First-principles data

With r2SCAN meta-GGA, we obtain for SrLa3Co (Cmmm) a Sr 4d partial density of states at the Fermi level per eV per Sr atom of 0.82, a La 5d partial density of states at the Fermi level per eV per La atom of 1.55, a La 4f partial density of states at the Fermi level per eV per La atom of 0.13 and a Co 3d partial density of states at the Fermi level per eV per Co atom of 0.42. With r2SCAN meta-GGA, we obtain for Sc2RuPt (Fm-3m) a Sc 3d partial density of states at the Fermi level per eV per Sc atom of 0.15, a Ru 4d partial density of states at the Fermi level per eV per Ru atom of 0.23 and a Pt 5d partial density of states at the Fermi level per eV per Pt atom of 0.16. Calculations on Sc4SbTe2Se (P2/m) with r2SCAN meta-GGA yield a Sc 3d partial density of states at the Fermi level per eV per Sc atom of 0.98, a Sb 5s partial density of states at the Fermi level per eV per Sb atom of 0.005, a Sb 5p partial density of states at the Fermi level per eV per Sb atom of 0.061, a Te 5s partial density of states at the Fermi level per eV per Te atom of 0.004, a Te 5p partial density of states at the Fermi level per eV per Te atom of 0.073 and a Se 4p partial density of states at the Fermi level per eV per Se atom of 0.029. With r2SCAN+U+rVV10, we obtain for Rb3Ag2NiCl9 (P-3m1) an Ag 4d partial density of states at the Fermi level per eV per Ag atom of 0.63, a Ni 3d partial density of states at the Fermi level per eV per Ni atom of 0.11 and a Cl 3p partial density of states at the Fermi level per eV per Cl atom of 0.25.